DFT results

According to DFT (r2SCAN), Sc3BCl3 [Pm-3m] has a volume of the conventional unit cell of 129.9 Å³, a number of atoms in the cell of 7 and a volume per atom of 18.56 Å³. According to PET-OMat-S (machine-learned potential), BaTi2SnS6 [P4/mmm] has a volume of the conventional unit cell of 220.5 Å³ and a number of atoms in the cell of 10. At the DFT-PBEsol level, ordered GaP0.6As0.4 [C2] shows a volume of the conventional unit cell (20 atoms) of 421.1 Å³. According to DFT (r2SCAN), ZrTiNiSi3 [Amm2] has a volume of the conventional unit cell (Z = 2) of 181.0 Å³. According to PBE+U, filled skutterudite GdFe4P12 has a volume of the conventional unit cell of 473.3 Å³, a number of formula units Z of 2 and a volume per atom of 13.92 Å³. At the hybrid DFT (HSE06) level, SrPd5Ga2 [Immm] shows a volume of the conventional unit cell (16 atoms) of 289.0 Å³. According to DFT (r2SCAN), ordered ZnS0.5Se0.25Te0.25 [Fmm2] has a volume of the conventional unit cell (32 atoms) of 717.6 Å³. According to PET-MAD-S 1.6+D3(BJ) (machine-learned potential), zinc-blende InSb [F-43m] has a volume of the conventional unit cell of 275.4 Å³ and a number of formula units Z of 4. According to vdW-DF2, La2C2N4ClF [Pm] has a volume of the conventional unit cell (Z = 1) of 162.4 Å³. According to hybrid DFT (HSE06), CdHg2Zn2S5 [R3m] has a volume of the conventional unit cell (hexagonal axes) of 702.0 Å³ and a number of formula units Z of 3. According to r2SCAN+U, manganous oxide [Pca2_1] has a volume of the conventional unit cell of 539.6 Å³ and a number of formula units Z of 20. According to r2SCAN+U, CuVO3 [C2/c] has a volume of the conventional unit cell of 486.0 Å³ and a number of formula units Z of 8. At the MACE-MPA-0 (machine-learned potential) level, Ti4AlSi3 [Pm] shows a volume of the conventional unit cell (8 atoms) of 121.1 Å³. According to PET-OMat-S (machine-learned potential), CuPdN2 [I-42d] has a volume of the conventional unit cell (Z = 4) of 192.0 Å³ and a volume per atom of 12.00 Å³. According to DFT (r2SCAN), La5PtSi4 [Cmcm] has a volume of the conventional unit cell of 1037 Å³ and a number of formula units Z of 4. According to DFT (r2SCAN), Ag2CuAsS4 [I-42m] has a volume of the conventional unit cell (Z = 2) of 335.4 Å³. At the revTPSS level, monoclinic GeP [C2/m] shows a volume of the conventional unit cell (24 atoms) of 527.0 Å³. According to PET-OMAD-S (machine-learned potential), Na2MgGeO4 [C2/m] has a volume of the conventional unit cell of 165.2 Å³, a number of formula units Z of 2 and a volume per atom of 10.32 Å³. According to r2SCAN+rVV10, ZnSeF6 [P-1] has a volume of the conventional unit cell of 223.0 Å³ and a number of formula units Z of 2. According to PET-MAD-S 1.6 (machine-learned potential), Cd3Te2Cl2 [I2_13] has a volume of the conventional unit cell (Z = 4) of 834.2 Å³. According to MACE-MPA-0+D3(BJ) (machine-learned potential), K3BO3 [P6_3/m] has a volume of the conventional unit cell (Z = 2) of 328.0 Å³. At the DFT-PBEsol level, BaMnAs2O8 [C2/m] (remark: not the ground state) shows a volume of the conventional unit cell of 331.5 Å³ and a number of formula units Z of 2. According to MACE-MPA-0 (machine-learned potential), BaIrRhO6 [P-31m] has a volume of the conventional unit cell (Z = 2) of 283.4 Å³. According to DFT (r2SCAN), AgAuHgSiSeTe3 [P1] has a volume of the conventional unit cell (Z = 1) of 237.2 Å³.